Simulation summary

TeSO5 (Cc) | r²SCAN+rVV10 | volume of the unit cell 381.4 Å³ | number of atoms in the cell 28
Sr2CaHgB4O10 (P-1) | r2SCAN | volume of the unit cell 473.0 Å³ | number of formula units Z 2
Ti3NbC2N2 (R-3m) | GFN1-xTB (tight binding) | volume of the unit cell (hexagonal axes, 24 atoms) 218.5 Å³
Li3CrV2O6 (C2/m) | r2SCAN | volume of the unit cell (Z = 2) 210.2 Å³
chalcopyrite AgAlSe2 | LDA | volume of the unit cell (16 atoms) 373.4 Å³ | volume per atom 23.34 Å³
BiIn2O3ClF2 (Pbcm) | r²SCAN+rVV10 | volume of the unit cell 524.2 Å³ | number of atoms in the cell 36 | volume per atom 14.56 Å³
AlGaN2 (P3m1) | PET-MAD-S 1.6 (machine-learned potential) | volume of the unit cell 43.62 Å³ | number of formula units Z 1
Ir8Ge7B (Pm) | r2SCAN | volume of the unit cell (16 atoms) 243.8 Å³ | volume per atom 15.24 Å³